DFT results

When a neutral Vac_Pb center in rhombohedral CdPbSeTe (R3m, No. 160) (+3% biaxial strain in the (0001) plane of the ordered structure, 28-atom supercell, referenced to the pure elements) is calculated with PBEsol, the defect formation energy is 1.73 eV.

When a neutral Vac_Zr center in tetragonal ZrGeSb (P4/nmm, No. 129) (24-atom simulation cell, with respect to the elemental phases) is calculated with PET-OMAD-S (machine-learned potential), the defect formation energy is 3.98 eV.

We ran MACE-MPA-0 (machine-learned potential) on a neutral In-on-P antisite (site 2 of 2) in In4P3As (Amm2) (32-atom cell, from the pure elements) and found that its defect formation energy is 1.56 eV.

When a neutral S vacancy in NbSF2 (P4/mmm) (32-atom cell, from the pure elements) is calculated with PET-MAD-S 1.6 (machine-learned potential), the defect formation energy is 2.61 eV.

When a neutral Pt-on-Bi antisite in HfPtBi (I4mm) (27-atom cell, from the pure elements) is calculated with PET-OMat-S (machine-learned potential), the defect formation energy is -0.93 eV.

We ran PBEsol on a neutral Al vacancy (site 3 of 4) in kyanite (Al2SiO5) (P-1) (32-atom cell, from the pure elements) and found that its defect formation energy is 12.90 eV.

We ran PBE on a neutral W vacancy in NbWAlC (P63mc) (32-atom cell, from the pure elements) (remark: doubtful: it includes the strain energy of another functional's geometry) and found that its defect formation energy is 1.39 eV.

We ran RPBE on a neutral Vac_In center in rhombohedral ordered In0.5Al1.5O3 (R3, No. 146) (40-atom simulation cell, with respect to the elemental phases) (remark: doubtful: it includes the strain energy of another functional's geometry) and found that its defect formation energy is 6.57 eV.

We ran r2SCAN+U on a neutral Vac_O center in rhombohedral Fe2BaKO6 (R-3m, No. 166) (O-rich conditions) and found that its defect formation energy is 0.23 eV.

We ran r2SCAN+rVV10 on a neutral Ge vacancy (site 4 of 4) in GeSi3 (P3m1) (48-atom cell, Si-rich) (remark: doubtful: it includes the strain energy of another functional's geometry) and found that its defect formation energy is 3.92 eV.

We ran PET-OMat-S (machine-learned potential) on a neutral Vac_Mo center (site 1 of 2) in trigonal MoTiN2 (P3m1, No. 156) (32-atom simulation cell, with respect to the elemental phases) and found that its defect formation energy is 1.98 eV.

We ran r²SCAN on a neutral C_i center in triclinic Zr8CN7 (P-1, No. 2) (32-atom simulation cell, with respect to the elemental phases) (remark: doubtful: it includes the strain energy of another functional's geometry) and found that its defect formation energy is 4.32 eV.